Calculated properties

When Co₃Ni₂Pd₂ (C2/m) is calculated with DFT-r2SCAN, the quadrupole coupling size (Pd) is 24.3 MHz and the highest NQR line (Pd) is 7.23 MHz. We ran DFT-r2SCAN on As₄HfNi₃PdTiZr (Pm) and found that its quadrupole coupling size (Zr) is 22.6 MHz, its highest NQR line (Zr) is 6.02 MHz, its field gradient Vzz (Ti) is -1.34 ×10²¹ V/m², its field gradient's asymmetry (Ti) is 0.82, its quadrupole coupling size (Ti) is 8.00 MHz and its highest NQR line (Ti) is 1.59 MHz.